[r2SCAN meta-GGA] SrOs₂O₇ (space group Cmcm): net moment = 0.00 μB/formula unit
[r²SCAN+rVV10] Ti₃TaN₄ (space group Pm3̄m): total magnetic moment per formula unit = 0.00 μB
[LDA+SOC] Mg4IrMn (space group I422) (remark: another spin order may be lower): magnetic moment = 3.92 μB per formula unit
[WC] FeCoAl₂ (space group P4/mmm) (remark: doubtful): net magnetic moment = 0.51 μB/formula unit
[r2SCAN meta-GGA] SrCe4O9 (space group I-4): total moment μ_tot = 0.00 μB per formula unit
[r2SCAN meta-GGA] KBC₇ (space group P6/mmm): magnetic moment = 0.00 μB/formula unit
[PBEsol+U] ErVS₄ (space group I4₁/amd) (remark: another spin order may be lower): total magnetic moment = 3.0 μB/formula unit
[r2SCAN meta-GGA] magnesium niobate (space group R3): magnetic moment per formula unit = 0.00 μB
[PBE0] Ca₂AgCdO₄ (space group C2/m): net magnetic moment = 0.00 μB per formula unit
[r2SCAN meta-GGA] Li₄NiF₇ (space group Pmn2₁): magnetic moment = 0.00 μB/formula unit
[r2SCAN meta-GGA] LaRuSb (space group P4/nmm): total spin moment = 0.00 μB/formula unit
[optB88-vdW] Cd₃CoSeS₃ (space group Amm2) (remark: another spin order may be lower): net magnetic moment = 3.00 μB/formula unit
[HSE06 hybrid DFT] tetragonal bismuth titanate: magnetic moment = 0.00 μB/formula unit
[r²SCAN+rVV10+SOC] MoSn₂Se₆ (space group C2/m) (remark: another spin order may be lower): net magnetic moment = 1.97 μB/formula unit
[r2SCAN meta-GGA] Gd5Pd2Sb (space group I4/mcm): magnetic moment = 39.40 μB per formula unit
[HSE06 hybrid DFT] Mn₄Fe₅Si₃ (space group Imm2) (remark: another spin order may be lower): total spin moment per formula unit = 27.86 μB
[r2SCAN meta-GGA] Yb₃Ir₃Ga₈ (space group Immm): magnetic moment per formula unit = 0.53 μB
[r2SCAN meta-GGA] ScUO4 (space group I41/amd): magnetic moment per formula unit = 1.00 μB
[DFT (PBE)] κ-Fe3AlC (space group Pm-3m): total spin moment per formula unit = 3.09 μB
[DFT (PBEsol)] WMoIr2Co4 (space group Amm2) (remark: another spin order may be lower): total spin moment = 1.27 μB per formula unit
[DFT (PBEsol)] zinc-blende iron mononitride: magnetic moment = 0.00 μB per formula unit
[r2SCAN meta-GGA] Li₂SrSiS₄ (space group I4̄2m): magnetic moment = 0.00 μB per formula unit
[r2SCAN meta-GGA] Ir₂Ga (space group Pnma): magnetic moment per formula unit = 0.00 μB
[r²SCAN+rVV10] Po2Te3 (space group R-3m): total magnetic moment per formula unit = 0.00 μB
[optB88-vdW] CoPdNi6 (space group P-6m2) (remark: another spin order may be lower): net moment per formula unit = 5.63 μB
[r2SCAN meta-GGA] MnCo₃B₄ (space group Pmm2): magnetic moment = 0.00 μB/formula unit
[r2SCAN meta-GGA] HfZr₂N₃ (space group P3̄m1): magnetic moment = 0.00 μB per formula unit
[r²SCAN+rVV10] Si₂Se₃ (space group C2): net magnetic moment = 0.00 μB/formula unit
[r2SCAN meta-GGA] PaTaO₅ (space group C2/c): net moment = 0.00 μB/formula unit
[r2SCAN meta-GGA] K₄Mn₃FeTe₈ (space group C2): total magnetic moment = 7.00 μB per formula unit
[r2SCAN meta-GGA] SrLa₂Co (space group R3̄m): total spin moment = 0.26 μB per formula unit
[r²SCAN+U] ZnNiTe₃O₈ (space group C2): magnetic moment = 0.00 μB/formula unit